TlP5 (Pmc21), holes by r2SCAN+SOC (remark: The undoped crystal's own electrons and holes change the coefficient by 10 μV/K or more up to 10¹⁸ per cm³ at 900 K, and the second set's often at heavier doping and lower temperature too. Those values hang on the gap, and on giving electrons and holes the same relaxation time. r2SCAN usually makes a gap too narrow. HSE06 gives these bands a gap of 1.67 eV) -> peak τ-scaled power factor σS²/τ at 300 K 13 ×10¹⁰ W/(m K² s), peak τ-scaled power factor σS²/τ at 600 K 26 ×10¹⁰ W/(m K² s), peak τ-scaled power factor σS²/τ at 900 K 32 ×10¹⁰ W/(m K² s)
Rb3CuNi2F9 (C2/m) by r2SCAN+U -> mean atomic volume 13.7 Å³ per atom
La2Ti2O5S2 (I4/mmm, No. 139) by r2SCAN+SOC (remark: The undoped crystal's own electrons and holes change the coefficient by 10 μV/K or more up to 10¹⁸ per cm³ at 900 K, and the second set's often at heavier doping and lower temperature too. Those values hang on the gap, and on giving electrons and holes the same relaxation time. r2SCAN usually makes a gap too narrow. HSE06 gives these bands a gap of 1.98 eV) -> undoped electrical conductivity over relaxation time along the a axis at 600 K 0.00013 ×10¹⁸ per Ω m s, undoped electrical conductivity over relaxation time along the a axis at 900 K 0.0097 ×10¹⁸ per Ω m s, ratio of c-axis electrical conductivity to relaxation time at 600 K without doping 1.3e-06 ×10¹⁸ per Ω m s, ratio of c-axis electrical conductivity to relaxation time at 900 K without doping 0.00017 ×10¹⁸ per Ω m s
In2Al3N5 (R3m, No. 160), (0001) in-plane biaxial strain of -1% by r2SCAN -> calculated minimum direct band gap 1.330 eV
LiRuAl2 (Fm-3m, No. 225), (210) surface by r2SCAN -> surface energy per unit area 1.74 J m⁻²
PbMg4SeTe4 (I4/mmm, No. 139) by r2SCAN -> density 5.494 g/cm^3, mean distance to the closest neighbouring atom 2.930 angstrom, unit-cell edge length a 4.246 angstrom, unit-cell edge length c 29.96 angstrom, average distance from the Mg site to its 6 nearest neighbors 2.993 angstrom
SrNiAuGa2 (P4/nmm) by r2SCAN -> real dielectric function ε_1(633 nm) -12, imaginary permittivity ε″ at 633 nm 15
K2GeSeS2 (P-1, No. 2) by HSE06 -> calculated electronic band gap 3.26 eV
Ce7Rh3 (P63mc) by r2SCAN -> net spin moment 0.80 μ_B/atom
Y2Cu3Ga (Fmmm, No. 69) by r2SCAN -> ΔE_f -0.37 eV/atom
MgNi2O4 (Cmcm, No. 63) by r2SCAN+U -> plasma energy ħω_p 2.07 eV, square root of the mean-square Fermi velocity 2.82 ×10⁵ m/s, product of electrical resistivity ρ and carrier mean free path λ 34.3 ×10⁻¹⁶ Ω m², lowest plasma frequency ω_p 1.31 eV, largest principal plasma frequency 2.63 eV, ρ_0λ along the best axis 22.1 ×10⁻¹⁶ Ω m²
Rb2HOBr (P21/m, No. 11), -0.5% uniaxial deformation along [001] by PET-MAD-S 1.6+D3(BJ) (machine-learned potential) -> mean atomic volume 25.5 Å³ per atom
Ti6O (0001) on top of c-BN (111)A, coincidence cell 2 by r2SCAN+rVV10 -> smallest cross-interface atomic separation 1.87 angstrom
wurtzite BeO, interstitial Be, under the most favorable growth conditions for the defect by r2SCAN with HSE06 band edges (remark: further charges may be stable) -> formation energy with the Fermi level at midgap 4.67 eV
CuFeF6 (R-3, No. 148), evaluated at temperature T = 600 K by r2SCAN+U -> size of cubic forces relative to harmonic forces in per cent for classical thermal motion 27, % of heat-carrying phonon scattering from 4ph processes 14, percentage contribution of tunneling to thermal conductivity 12
HfWMn4 (F-43m, No. 216) by r2SCAN-L -> density of states within about 0.2 eV of the Fermi energy 1.599 states/eV per atom